GGA-PBEsol run on Ba8In2Ga (C2/m) finished: cell volume (22 atoms) = 928.8 Å³
r²SCAN run on PdAuCu (I4mm) finished: cell volume (Z = 2) = 87.66 Å³
HSE run on Zr4PtAg (P4/mmm) finished: cell volume = 124.0 Å³, number of atoms in the cell = 6, volume per atom = 20.67 Å³
r²SCAN run on Pd14PtCu (Amm2) finished: cell volume (Z = 2) = 474.2 Å³
r²SCAN run on BaScTe2F (P4/mmm) finished: cell volume (5 atoms) = 142.4 Å³
SevenNet-0 (machine-learned potential) run on Ti4NbCo5 (P4/mmm) finished: cell volume = 134.6 Å³, number of formula units Z = 1, volume per atom = 13.46 Å³
SevenNet-0 (machine-learned potential) run on Mg4SnSiO8 (F-43m) finished: cell volume = 600.1 Å³, number of formula units Z = 4
N12 run on AgCu2S2O10 (C2/m) (remark: doubtful: a label or description may not fit the structure that was computed) finished: cell volume = 379.4 Å³, number of formula units Z = 2
r²SCAN run on Zr2CoSi (Pmc21) finished: cell volume (8 atoms) = 137.9 Å³, volume per atom = 17.24 Å³
r²SCAN run on ZrTi2O6 (P1) finished: cell volume = 392.8 Å³, number of formula units Z = 4, volume per atom = 10.91 Å³
r²SCAN run on orthorhombic Ca2Si (Pnma) finished: cell volume = 330.5 Å³, number of formula units Z = 4
revPBE+D3 run on Ni2MnGa (Fm-3m) finished: cell volume = 187.2 Å³, number of formula units Z = 4, volume per atom = 11.70 Å³
SevenNet-l3i5+D3(BJ) (machine-learned potential) run on Sn3GeSe4S4 (P1) finished: cell volume = 324.7 Å³, number of formula units Z = 1, volume per atom = 27.06 Å³
optB88-vdW run on beta-TeO3 finished: cell volume (hexagonal axes) = 296.6 Å³, number of formula units Z = 6
GGA-PBEsol run on HfMo3N4 (C2/m) finished: cell volume = 163.7 Å³, number of atoms in the cell = 16, volume per atom = 10.23 Å³
r²SCAN run on CrNiP (Pnma) finished: cell volume (Z = 4) = 142.1 Å³
DFT-LDA run on HgGeF6 (R-3) finished: cell volume (hexagonal axes, 24 atoms) = 293.8 Å³
GGA-PBEsol run on Hg2CdO3 (Cmc21) finished: cell volume = 410.8 Å³, number of formula units Z = 4
GGA-PBE run on Ti3NiSi8 (Pm-3m) finished: cell volume = 200.5 Å³, number of formula units Z = 1, volume per atom = 16.71 Å³
HSE run on ordered MoIn0.5Ga0.5O4 (Imm2) finished: cell volume (24 atoms) = 269.8 Å³, volume per atom = 11.24 Å³
vdW-DF3-opt2 run on SrInGeH (P3m1) finished: cell volume = 86.11 Å³, number of formula units Z = 1
r²SCAN run on TbFe2Al (P-3m1) finished: cell volume = 404.4 Å³, number of atoms in the cell = 24
r²SCAN run on RhCo2Al4 (R-3m) finished: cell volume (hexagonal axes) = 279.2 Å³, number of formula units Z = 3
PET-OMAD-S (machine-learned potential) run on lautite (CuAsS) (Pnma) finished: cell volume = 226.9 Å³, number of atoms in the cell = 12